DFT results

Crystal  Symmetry  Method  Shear modulus [GPa]  Young's modulus [GPa]  Poisson ratio  Density [g/cm³]  Hydrostatic bulk modulus [GPa]  Universal anisotropy index
ZrTa8Nb2  C2/m  r2SCAN  48.4  133  0.38  14.1  178  0.01